Task: estimate the DFT (r2SCAN) result for TlN2O6 in P1, no. 1.
Answer: bulk modulus 10 GPa

Task: estimate the hybrid DFT (HSE06) result for Ba at the Sr position in amorphous Sr–Ti–O (20 at.% Sr, 20 at.% Ti and 60 at.% O) (mean over sites) (remark: this method failed its lab check; a learned potential made the glass; the carrier often lies away from the defect).
Answer: transition level above valence band (0/-1) 4.05 eV and transition level below conduction band (0/-1) 0.75 eV